According to r²SCAN, Ni₄TaP₂ [P4₂/mnm] has a calculated bandgap of 0.00 eV.

According to r2SCAN with HSE06 band edges, C_N in cubic InN (Δμ from equilibrium with the host's decomposition products) (remark: further charges may be stable) has a defect formation energy at mid-gap of 3.01 eV.

According to r²SCAN, Ga₂Te₅ [I4/m] (under uniaxial strain of +1.5% in the [100] direction) has a frequency of the lowest Γ-point optical mode (negative values denote imaginary frequencies) of 65.26 cm⁻¹.

At the r²SCAN level, NbAg₇S₆ [P1] shows an energy above the convex hull of 33 meV per atom, a cohesive energy of 3.50 eV per atom and a ρ_calc of 5.78 g/cc.

At the Boltzmann equation in the hybrid HSE06 level, MnSb₂O₆ [P3̄1m] (remark: without scattering by spins) shows a ratio of κL along the most conductive direction to that along the least conductive at 300 K (Boltzmann transport, HSE06) of 2.42, a lowest principal lattice thermal conductivity (LTC) at 300 K from an HSE06 phonon BTE calculation of 5.03 W/m-K and a directionally averaged HSE06 κL at 300 K of 9.81 W/m-K.

At the N12 level, Zn₄Cd₂Sc₈MgCa [P2/m] shows an electronic DOS in a window of about ±0.4 eV centered on the Fermi energy of 1.065 states/eV per atom.

At the r²SCAN level, La2NTeF [I-4m2] (at 600 K) shows a cubic anharmonic force as a percentage of the harmonic force at classical thermal displacements of 21, a percent of heat-carrying phonon scattering due to four-phonon processes of 20 and an off-diagonal contribution to lattice thermal conductivity in percent of 10.

At the GGA-PBEsol level, Nb₂CaO₆ [C2/m] (biaxially strained by +1% in the (001) plane, cell otherwise fixed) shows a frequency of the lowest Γ-point optical mode (negative values denote imaginary frequencies) of 131.8 cm⁻¹, an orientationally averaged electronic relative permittivity εr,∞ of 4.261 and an orientationally averaged refractive index in the long-wavelength limit of 2.064. In the lab, unstrained Nb2CaO6 (fersmite, Pbcn) shows a refractive index of 2.1 (single crystal, middle principal value).

According to r²SCAN, Al₂GaPt₄Y [R3̄m] has an Al-site Vzz of 3.06 ×10²¹ V/m², an EFG asymmetry parameter η at the Al site of 0.00, a modulus of the aluminum nuclear quadrupole coupling e²Qq/h of 10.8 MHz and a maximum aluminum nuclear quadrupole resonance (NQR) frequency of 3.25 MHz.

According to r2SCAN+rVV10, OsKCsBr₆ [C2] has a minimum Os–Br interatomic distance of 2.48 Å, a minimum K–Br interatomic distance of 3.22 Å and a minimum Cs–Br interatomic distance of 3.46 Å.

According to r2SCAN+rVV10, a (3 0 1̄)-oriented Zn₂Cd₂Te₃Se surface [C2] (ZnTe termination above Cd₂TeSe) has a calculated band gap at the surface of 1.31 eV.

At the r²SCAN level, Sn₂K₂Se₅S [P1] shows a mean Se NN distance of 2.492 Å.